Computed values

formula & space group & theory & remark & result \\
\hline
Y$_2$HfZrSb$_2$ & Immm, #71 & HSE12s & - & volume of the conventional unit cell 301.7 Å³; number of atoms in the cell 12 \\
Zn$_4$TeSe$_3$ & Cm, #8 & r²SCAN & doubtful: this method may have relaxed the cell to another structure than the given one & volume of the conventional unit cell 439.5 Å³; number of atoms in the cell 16 \\
Mg4In3Cd & P4/mmm & MACE-MPA-0 (machine-learned potential) & - & volume of the conventional unit cell (Z = 1) 184.5 Å³ \\
Ta$_8$AlGaGe$_2$ & P422, #89 & r2SCAN+SOC & - & volume of the conventional unit cell 201.3 Å³; number of formula units Z 1; volume per atom 16.78 Å³ \\
VRhSn & F$\bar{4}$3m, #216 & DFT-LDA & - & volume of the conventional unit cell 208.9 Å³; number of atoms in the cell 12 \\
Ba3GeSeS4 & R3m & rev-vdW-DF2 & - & volume of the conventional unit cell (hexagonal axes) 798.1 Å³; number of atoms in the cell 27 \\
SnCd$_3$Te$_4$ & I$\bar{4}$2m, #121 & PET-OMAD-S (machine-learned potential) & - & volume of the conventional unit cell 589.1 Å³; number of atoms in the cell 16 \\
Fe6O & P-31m & GGA-PBEsol & - & volume of the conventional unit cell 74.42 Å³; number of atoms in the cell 7 \\
TiMo3 & R-3m & MACE-MPA-0 (machine-learned potential) & - & volume of the conventional unit cell (hexagonal axes) 190.4 Å³; number of atoms in the cell 12 \\
NaLaSe4 & P4/nbm & r2SCAN+rVV10 & - & volume of the conventional unit cell (12 atoms) 307.3 Å³ \\
CsRbAgBi & Ama2, #40 & PET-MAD-S 1.6 (machine-learned potential) & - & volume of the conventional unit cell (Z = 4) 669.9 Å³; volume per atom 41.87 Å³ \\
Ga$_5$As$_2$Sb$_3$ & R3m, #160 & r2SCAN+D3(BJ) & - & volume of the conventional unit cell (hexagonal axes, 30 atoms) 780.9 Å³ \\
silver aluminum ditelluride (AgAlTe$_2$) & Pm, #6 & GGA-PBEsol & - & volume of the conventional unit cell 430.9 Å³; number of atoms in the cell 16; volume per atom 26.93 Å³ \\
Mo$_2$Fe$_3$Si & P6$_3$/mmc, #194 & r²SCAN & - & volume of the conventional unit cell 152.5 Å³; number of atoms in the cell 12 \\
Ba2AgP & R-3m & DFT-LDA & - & volume of the conventional unit cell (hexagonal axes, Z = 3) 418.0 Å³; volume per atom 34.83 Å³ \\
BSi$_2$P & I$\bar{4}$2d, #122 & GGA-PBEsol & - & volume of the conventional unit cell 241.5 Å³; number of formula units Z 4 \\
Ta$_9$B$_{16}$N$_{25}$ & P3, #143 & r²SCAN & - & volume of the conventional unit cell (Z = 1) 392.0 Å³ \\
Ti$_4$PdCu & P4/mmm, #123 & vdW-DF2 & - & volume of the conventional unit cell (Z = 1) 100.4 Å³ \\
Zr$_8$SnSi$_3$Ge$_4$ & Cm, #8 & GGA-PBEsol & - & volume of the conventional unit cell 588.9 Å³; number of formula units Z 2; volume per atom 18.40 Å³ \\
CuBiSb2 & P4/nmm & r2SCAN+rVV10 & - & volume of the conventional unit cell 209.7 Å³; number of formula units Z 2; volume per atom 26.21 Å³ \\
Ni$_8$Mg & I4/mmm, #139 & EAM (force field) & - & volume of the conventional unit cell 224.5 Å³; number of formula units Z 2; volume per atom 12.47 Å³ \\
GaAlTe$_2$Se & Cm, #8 & HISS & - & volume of the conventional unit cell (Z = 2) 294.9 Å³; volume per atom 29.49 Å³ \\
Sn$_2$STe & P4/mmm, #123 & PET-OMAD-S (machine-learned potential) & - & volume of the conventional unit cell 111.0 Å³; number of atoms in the cell 4; volume per atom 27.75 Å³ \\
SrSn3 & R-3m & r²SCAN & - & volume of the conventional unit cell (hexagonal axes, Z = 12) 1425 Å³ \\
rock-salt VN & Fm-3m & SCAN & - & volume of the conventional unit cell (8 atoms) 68.52 Å³ \\
In$_3$Sb$_3$P$_4$As$_2$ & Cm, #8 & GGA-PBE & - & volume of the conventional unit cell 682.9 Å³; number of formula units Z 2 \\
Y$_2$NiSiO$_6$ & C2/m, #12 & r2SCAN+U & - & volume of the conventional unit cell (Z = 2) 206.4 Å³ \\
hexagonal BaVSe$_3$ & - & r²SCAN & - & volume of the conventional unit cell 254.4 Å³; number of formula units Z 2 \\
alpha-AlF3 & R-3c & PET-MAD-S 1.6 (machine-learned potential) & - & volume of the conventional unit cell (hexagonal axes) 257.2 Å³; number of formula units Z 6; volume per atom 10.72 Å³ \\
MgCdCo$_2$O$_4$ & P3m1, #156 & PET-OMat-S (machine-learned potential) & not the ground state & volume of the conventional unit cell 214.7 Å³; number of atoms in the cell 16 \\
potassium orthotungstate (K$_2$WO$_4$) & C2/m, #12 & revPBE & - & volume of the conventional unit cell 580.4 Å³; number of formula units Z 4 \\
Sc$_2$InSe$_4$ & Cmcm, #63 & r²SCAN & - & volume of the conventional unit cell (Z = 4) 666.1 Å³ \\